When AgAl₆CoCu₂ (No. 156) is calculated with DFT-PBEsol, the volume of the conventional unit cell (10 atoms) is 148.6 Å³ and the volume per atom is 14.86 Å³.
We ran DFT-PBEsol on Li₃Sb (No. 225) and found that its conventional cell volume is 273.6 Å³ and its number of formula units Z is 4.
We ran DFT-r2SCAN on CHfN₂Nb₃ (No. 44) and found that its unit-cell volume is 174.7 Å³ and its number of formula units Z is 2.
When In₁₅S₈Se₁₆W (No. 8) is calculated with r2SCAN+rVV10, the unit cell volume is 2545 Å³ and the number of formula units Z is 2.
When BiSbSe₃ (No. 26) is calculated with DFT-PBE, the cell volume V is 603.2 Å³, the number of formula units Z is 4 and the volume per atom is 30.16 Å³.
We ran r2SCAN+rVV10 on CdHeO₆V₂ (No. 12) and found that its unit cell volume (Z = 2) is 256.0 Å³ and its volume per atom is 12.80 Å³.
When CaIr₂NaO₆ (No. 59) is calculated with DFT-r2SCAN, the volume of the unit cell is 225.2 Å³, the number of formula units Z is 2 and the volume per atom is 11.26 Å³.
When AuBiCl₆Na₂ (No. 146) is calculated with DFT-r2SCAN, the cell volume (hexagonal axes, Z = 3) is 807.3 Å³.